Calculated properties

Calculations on Ag2BaSnS4(001) with a HgCdTe2(100) [zincblende (110)] overlayer with r²SCAN+rVV10 yield a work of separation of 0.33 J/m², a shortest distance across of 2.69 Å and an interface dipole of -0.04 eV.

Calculations on calcium titanium silicate (100) with a cubic germanium telluride (111) overlayer with r²SCAN+rVV10 yield a work of separation of 0.505 J/m², a shortest distance across of 1.95 Å and an interface dipole of 0.419 eV.

Calculations on CuAu3(110) with a nickel monoaluminide (110) overlayer with r²SCAN+rVV10 yield a work of separation of 3.09 J/m², a shortest distance across of 2.62 Å and a contact potential of -0.24 eV.

With r²SCAN+rVV10, we obtain for tantalum nitride (11-20) [P-6m2] with a titanium disilicide (010) [Cmcm] overlayer a work of separation of 3.49 J/m², a shortest distance across of 1.99 Å and a contact potential of -0.63 eV.

With r²SCAN+rVV10, we obtain for P63/mmc BN(0001) on P213 FeSi(110) a work of separation of 0.37 J/m², a shortest distance across of 3.17 Å and an interface dipole of -0.58 eV.

With r²SCAN+rVV10, we obtain for nickel ditelluride (0001) with a chromium(110) overlayer a work of separation of 2.25 J/m², a shortest distance across of 2.61 Å and a contact potential of -0.07 eV.

With r²SCAN+rVV10, we obtain for I-42d MgGeAs2(001) on P63/mmc MoTe2(0001), fit 2 a work of separation of 0.296 J/m², a shortest distance across of 3.03 Å and an interface dipole of 0.144 eV.

Calculations on R3m BaTiO3(11-20) on Pca21 HfO2(110) with r²SCAN+rVV10 yield a work of separation of 2.15 J/m², a shortest distance across of 1.93 Å and an interface dipole of 0.36 eV.

With r²SCAN+rVV10, we obtain for indium arsenide (110) with a lithium chloride (100) overlayer a work of separation of 0.201 J/m², a shortest distance across of 3.00 Å and an interface dipole of 0.0110 eV.

Calculations on titanium(10-10) with a tantalum hemicarbide (01-11) overlayer with r²SCAN+rVV10 yield a work of separation of 4.47 J/m², a shortest distance across of 2.15 Å and a contact potential of 0.58 eV.

Calculations on R-3m Bi2Te2S(0001) on R-3m RbLaS2(0001) with r²SCAN+rVV10 yield a work of separation of 0.22 J/m² and a shortest distance across of 3.82 Å.

Calculations on platinum(001) on a tin dioxide (110) (rutile type) substrate with r²SCAN+rVV10 (remark: this method failed a lab check: a work of adhesion's change between two substrates) yield a work of separation of 1.70 J/m², a work of adhesion (at most twice the metal's surface energy) of 1.70 J/m² and a contact angle of 109 degrees.

With r²SCAN+rVV10, we obtain for zinc oxide (10-10) with a polar orthorhombic zirconia(100) overlayer, coincidence cell 2 a work of separation of 1.70 J/m², a shortest distance across of 1.96 Å and an interface dipole of 0.330 eV.

Calculations on magnesium oxide (100) with a calcium oxide (100) overlayer with r²SCAN+rVV10 yield a work of separation of 0.473 J/m², a shortest distance across of 2.21 Å and an interface dipole of -0.521 eV.

With r²SCAN+rVV10, we obtain for lead metaantimonate (10-11) with a Zn3Mo2O9(001) overlayer a work of separation of 1.06 J/m², a shortest distance across of 1.96 Å and an interface dipole of 0.0506 eV.

With r²SCAN+rVV10, we obtain for P6/mmm TiB2(10-12) on I4/mmm TiAl3(001) a work of separation of 3.94 J/m², a shortest distance across of 2.17 Å and a contact potential of 0.776 eV.

Calculations on titanium nitride (001) on a Ta-terminated Ta2AlC(0001) (211 MAX type) substrate with r²SCAN+rVV10 yield a work of separation of 2.84 J/m², a work of adhesion (at most twice the metal's surface energy) of 2.84 J/m², a contact angle of 54 degrees and a spacing of 2.16 Å.

With r²SCAN+rVV10, we obtain for platinum disulfide (0001) with a cubic cesium lead bromide (100) overlayer a work of separation of 0.289 J/m², a shortest distance across of 3.22 Å and an interface dipole of 0.0265 eV.

Calculations on Fm-3m Ag(100) on P4/nmm BaZrN2(001) with r²SCAN+rVV10 (remark: this method failed a lab check: work of separation) yield a work of separation of 0.886 J/m².

Calculations on barium iodide (001) with a calcium iodide (0001) overlayer with r²SCAN+rVV10 yield a work of separation of 0.149 J/m², a shortest distance across of 3.72 Å and an interface dipole of -0.265 eV.

With r²SCAN+rVV10, we obtain for lanthanum copper oxysulfide (001) with a cubic cadmium selenide (100) overlayer a work of separation of 0.86 J/m², a shortest distance across of 2.43 Å and an interface dipole of 0.21 eV.

With r²SCAN+rVV10, we obtain for trinickel diselenide (10-11) with a Ti2AlC(0001) overlayer a work of separation of 3.51 J/m², a shortest distance across of 2.43 Å and a contact potential of 0.181 eV.

Calculations on Ca3GeO(121) with a NbIr3(110) overlayer with r²SCAN+rVV10 (remark: this method failed a lab check: work of separation) yield a work of separation of 2.57 J/m².

Calculations on titanium aluminide (101) with a dinickel silicide (001) overlayer with r²SCAN+rVV10 yield a work of separation of 3.98 J/m², a shortest distance across of 2.19 Å and a contact potential of 0.32 eV.

Calculations on yttrium scandate (100) with a gallium phosphide (110) overlayer with r²SCAN+rVV10 yield a work of separation of 1.41 J/m², a shortest distance across of 1.93 Å and an interface dipole of 1.35 eV.

Calculations on cubic tantalum nitride (100) with a LiPb(10-11) overlayer with r²SCAN+rVV10 yield a work of separation of 1.12 J/m², a shortest distance across of 2.00 Å and a contact potential of -0.403 eV.

With r²SCAN+rVV10, we obtain for hexagonal cadmium selenide (10-10) with a cadmium telluride (110) overlayer a work of separation of 0.25 J/m², a shortest distance across of 2.83 Å and an interface dipole of -0.32 eV.

With r²SCAN+rVV10, we obtain for P21/c La2Si2O7(001) on I41/amd CaCrO4(110) a work of separation of 0.81 J/m², a shortest distance across of 2.24 Å and an interface dipole of -0.65 eV.

Calculations on lanthanum lutetium oxide (001) with a TmAu(110) overlayer with r²SCAN+rVV10 (remark: this method failed a lab check: work of separation) yield a work of separation of 2.12 J/m².

Calculations on P-43n Ag3PO4(110) on I4/mcm SrS2(112) with r²SCAN+rVV10 yield a work of separation of 1.34 J/m² and a shortest distance across of 2.34 Å.

With r²SCAN+rVV10, we obtain for tin(100) on a titanium dioxide (101) (rutile structure) substrate (remark: this method failed a lab check: a work of adhesion's change between two substrates) a work of separation of 0.49 J/m², a work of adhesion (at most twice the metal's surface energy) of 0.49 J/m² and a contact angle of 100 degrees.

With r²SCAN+rVV10, we obtain for osmium(0001) on a scandium oxide (110) (bixbyite type) substrate (remark: this method failed a lab check: a work of adhesion's change between two substrates) a work of separation of 1.62 J/m², a work of adhesion (at most twice the metal's surface energy) of 1.62 J/m² and a contact angle of 124 degrees.